Computed values

silver dithionate (space group P2_1/c) by r2SCAN meta-GGA => silver electric field gradient (Vzz) -4.89 ×10²¹ V/m², silver electric field gradient (EFG) asymmetry parameter 0.65, sulfur electric field gradient (Vzz) 0.82 ×10²¹ V/m², sulfur electric field gradient (EFG) asymmetry parameter 0.44, magnitude of CQ(S) 1.37 MHz, position of the highest-frequency peak in the sulfur NQR spectrum 0.709 MHz
CaInF5 (space group C2/c), positive charge carriers (holes) by r2SCAN+SOC (remark: The holes are so heavy that they may hop rather than move in bands, which the calculation assumes) => Seebeck coefficient S at T = 600 K and doping concentration 1e+18 cm⁻³ 825 μV/K, Seebeck coefficient S at T = 600 K and doping concentration 1e+19 cm⁻³ 627 μV/K, Seebeck coefficient S at T = 600 K and doping concentration 1e+20 cm⁻³ 429 μV/K, Seebeck coefficient S at T = 600 K and doping concentration 1e+21 cm⁻³ 233 μV/K
PbFeC2O6 (space group R-3m) by optB88-vdW (remark: doubtful: the gap is so narrow that the bands may be crossed or inverted) => calculated band gap 0.1 eV
B11 TiCu, +3% equibiaxial strain in (110) by SevenNet-l3i5 (machine-learned potential) => lowest zone-center optical phonon frequency (negative if imaginary) 134.7 cm⁻¹